Simulation summary

Task: estimate the PET-MAD-S 1.6 (machine-learned potential) result for ZrMo2CN2 [I4mm].
Answer: wavenumber of the lowest-lying optical phonon at the Brillouin zone centre (negative if imaginary) -64.05 1/cm

Task: estimate the r2SCAN+rVV10 result for NaPbYBr6 [P-31c].
Answer: average electron effective mass 1.00 m_0

Q: What does DFT-r2SCAN give for tetragonal InTiIrO₆ [P4₂nm]?
A: The 5s orbital population per In atom (occupied states) is 0.5, the centroid of the occupied In 5s PDOS (E_VBM = 0) is -5.88 eV, the 5p orbital population per In atom (occupied states) is 0.6, the centroid of the occupied In 5p PDOS (E_VBM = 0) is -4.63 eV, the 3d orbital population per Ti atom (occupied states) is 1.9 and the centroid of the occupied Ti 3d PDOS (E_VBM = 0) is -4.06 eV.

Q: What does DFT-r2SCAN give for monoclinic Pd₈Al₂Se [C2/m]?
A: The ωp is 3.78 eV, the root-mean-square Fermi velocity is 4.64 ×10⁵ m/s, the figure of merit ρ0λ is 17.1 ×10⁻¹⁶ Ω m², the minimum plasma energy ħω_p is 3.09 eV, the highest plasma frequency ωp in any direction is 4.52 eV and the best-axis ρλ is 12.8 ×10⁻¹⁶ Ω m².

Task: estimate the r2SCAN+rVV10 result for fcc Pt(100) with a cubic VN(100) overlayer.
Answer: work of separation 2.91 J m-2, shortest distance across the interface 2.29 Å and contact potential across the interface -2.05 eV

Q: What does r2SCAN+rVV10 give for Cmcm TiSi2(021) on R-3c LaAlO3(11-20)?
A: The shortest distance across the interface is 1.71 Å and the interfacial dipole shift is 1.56 eV.

Task: estimate the DFT-r2SCAN result for a random solid solution of Ba₃Ta₃.₇₅Nb₁.₂₅O₁₅ [P4/mbm].
Answer: ΔHf -3.2 eV atom⁻¹

Task: estimate the r2SCAN+U+rVV10 result for monoclinic FrKMnBr₄ [P2₁/m].
Answer: b-axis hole effective mass 0.49 m_0 and mh* (∥ a) 9.4 m_0

Task: estimate the AMSET in r2SCAN result for KNaO [P4/nmm] (temperature: 300, carriers: electrons, doping: 19).
Answer: AMSET-calculated electron mobility μe at room temperature 25 cm2/V·s, n-type Seebeck coefficient S (10¹⁹ cm⁻³, 300 K, AMSET) -161 uV/K and maximum n-type power factor at room temperature (AMSET) 2.8 μW/(cm K²)

Q: What does DFT-r2SCAN give for trigonal Ti₆Fe₇Zn₅ [P3̄m1] (no spin)?
A: The ΔHf is 0.0 eV atom⁻¹.

Task: estimate the DFT-r2SCAN result for rhombohedral Y₂CTe(101̄7) surface [R3̄m].
Answer: surface energy σ 0.8 J m-2

Q: What does DFT-r2SCAN give for tetragonal La₂Pd₃AuSb₄ [P4̄m2]?
A: The (ρλ)_max (worst transport axis) is 33.6 ×10⁻¹⁶ Ω m².

Task: estimate the r2SCAN+U result for monoclinic Zn₂Mn₃O₈ [C2/m] (at 600 K).
Answer: frequency below which phonons contribute 50% of κL 70 1/cm and frequency below which phonons contribute 90% of κL 272 1/cm

Q: What does r2SCAN with the coupling to phonons give for rhombohedral MgN₂ [R3̄m] (spin-orbit: if heavy)?
A: The Sommerfeld constant from r2SCAN with any spin-orbit coupling correction included is 3.39 mJ/(mol K²).

Task: estimate the r2SCAN+rVV10 result for the (110) surface of Mn2FeSn [F-43m] (6.3 Å film).
Answer: work function 4.3 eV

Task: estimate the r2SCAN+rVV10 result for RuAl(110) on ZrO2-ended BaZrO3(001) (cubic perovskite structure).
Answer: interfacial separation 2.17 Å

Q: What does DFT-r2SCAN give for Ag3SBr [Cmcm]?
A: The average electron effective mass is 0.20 m_0.

Q: What does DFT-r2SCAN give for monoclinic TaAgAl [P2₁/m]?
A: The volume-specific absorption cross-section σ_abs/V of a small sphere in H₂O (400–700 nm) is 13 μm²/μm³ and the volume-specific absorption cross-section σ_abs/V of a small sphere in H₂O (700–1350 nm) is 5.6 μm²/μm³.

Task: estimate the DFT-r2SCAN result for SrCaPtAg [Amm2].
Answer: distance between the nearest platinum and silver atoms 2.79 Å, distance between the nearest calcium and silver atoms 3.11 Å and distance between the nearest strontium and platinum atoms 3.12 Å

Task: estimate the DFT-r2SCAN result for triclinic NaLiAs₂S₄ [P1].
Answer: K0 23 GPa

Q: What does DFT-r2SCAN give for L21 LuCu₂In?
A: The temperature coefficient of resistance (TCR) at room temperature is 0.35 % per K, the volume resistivity at 77 K is 2.8 μΩ-cm, the 8 nm wire resistivity at room temperature along the best of three axes is 26 μΩ-cm, the current-weighted carrier mean free path ℓ (300 K) is 10 nm, the transport relaxation time τtr (Drude model, 300 K) is 12 fs and the electronic thermal conductivity κe at room temperature estimated using the Wiedemann-Franz law is 52 W/mK.

Q: What does r2SCAN+U give for Ba4Y2Cu6NiO15 [Cm]?
A: The elastic constant C11 is 256 GPa, the elastic constant C12 is 115 GPa, the elastic constant C13 is 73.9 GPa, the elastic constant C22 is 220 GPa, the elastic constant C23 is 59.6 GPa and the elastic constant C33 is 177 GPa.

Q: What does r2SCAN+rVV10 shifted to the HSE06 gap give for monoclinic C₇H₉N₃S [P2₁/c]?
A: The RI (long-wavelength limit) is 1.81, the high-frequency dielectric constant is 3.29, the refractive index n (λ = 589 nm) is 1.86, the Δn(λ → ∞) is 0.284, the birefringence Δn at 589 nm is 0.318 and the V-number is 23.

Task: estimate the HSE06+SOC result for p-type carriers in rhombohedral CaBiO₃ [R3] (remark: The holes are so heavy that they may hop rather than move in bands, which the calculation assumes).
Answer: S at carrier concentration 1e+18 cm⁻³ and T = 300 K 783 uV/K, S at carrier concentration 1e+19 cm⁻³ and T = 300 K 585 uV/K, S at carrier concentration 1e+20 cm⁻³ and T = 300 K 387 uV/K and S at carrier concentration 1e+21 cm⁻³ and T = 300 K 191 uV/K

Q: What does r2SCAN+rVV10 give for cubic GaAs(110) with an orthorhombic AlInN₂(100) [wurtzite (11-20)] overlayer?
A: The work of separation is 1.33 J m-2, the shortest distance across the interface is 1.93 Å and the interfacial dipole shift is -0.73 eV.

Q: What does DFT-PBEsol give for orthorhombic SrMgAgAl₂ [Imm2]?
A: The wavenumber of the lowest-lying optical phonon at the Brillouin zone centre (negative if imaginary) is 92.54 1/cm, the λe-ph is 0.351 and the electron mean free path at room temperature is 9.587 nm.

Q: What does DFT-r2SCAN give for orthorhombic LaNiAl₄ [Cmcm]?
A: The width of the photon-energy range with hyperbolic dispersion is 0.00 eV and the avg. Im ε_inter for λ from 800 to 2500 nm is 39.

Q: What does DFT-r2SCAN give for the Ge_Al–Li_Al pair in AlN (remark: at or just beyond a band edge in HSE06)?
A: The trap level Et − Ev (1-/3-) is 5.05 eV.

Task: estimate the r2SCAN with HSE06's shift result for non-crystalline AsSbSe (atomic ratio As:Sb:Se = 23:34:43) (remark: a learned potential made the glass; this method failed a lab check: Tauc gap, between like materials).
Answer: computed Tauc-plot optical bandgap 1.008 eV

Q: What does DFT-r2SCAN give for triclinic LaZr₉O₂₀ [P1]?
A: The shear modulus is 73.2 GPa, the tensile modulus is 196 GPa, the transverse contraction ratio is 0.34, the ρ is 5.97 g/cm3, the incompressibility K is 197 GPa and the universal anisotropy index A^U is 1.5.

Task: estimate the DFT-HSE06 result for triclinic ZnTlAlSeS₂Te [P1].
Answer: highest phonon frequency at q = 0 for the cell used in the calculation 426.6 1/cm and mixing energy relative to ZnTlAlSe₃Te and ZnTlAlS₃Te in the P1 structure -0.431 meV/atom

Task: estimate the DFT-HSE06 result for triclinic C₁₆H₁₂Mn₃N₂O₁₆ [P1̄].
Answer: computed smallest direct gap 2.67 eV